DFT results

Within r²SCAN, Sc6ZrSn (P4/mmm) is found to have a density of states at the Fermi energy of 0.88 per eV per atom.
Sc6BS5 (C2/m) was studied in r²SCAN, where its density of states at the Fermi energy equals 0.38 per eV per atom.
Within r²SCAN, Y3ScIr4 (P4/mmm) is found to have a density of states at the Fermi energy of 0.28 per eV per atom.
CeNi2Sn2 (P4/nmm) was studied in r²SCAN, where its density of states at the Fermi energy equals 0.65 per eV per atom.
Within r²SCAN, Sc5IrZn4 (P4/mmm) is found to have a density of states at the Fermi energy of 0.68 per eV per atom.
Ba5Ni2 (C2/c) was studied in r²SCAN, where its density of states at the Fermi energy equals 0.78 per eV per atom.
Sc5Te (P4/mmm) was studied in r²SCAN, where its density of states at the Fermi energy equals 0.92 per eV per atom.
HfCo5B2 (Immm) was studied in r²SCAN, where its density of states at the Fermi energy equals 0.59 per eV per atom.
Within r²SCAN, MnV3S8 (P63mc) is found to have a density of states at the Fermi energy of 0.12 per eV per atom.
Within r²SCAN, Sc2Ni2Sn (Immm) is found to have a density of states at the Fermi energy of 0.62 per eV per atom.
Within r²SCAN, VPdPtAu (P4mm) is found to have a density of states at the Fermi energy of 0.80 per eV per atom.
Within r2SCAN+rVV10, Ca3RhBi2 (Pnma) is found to have a density of states at the Fermi energy of 0.33 per eV per atom.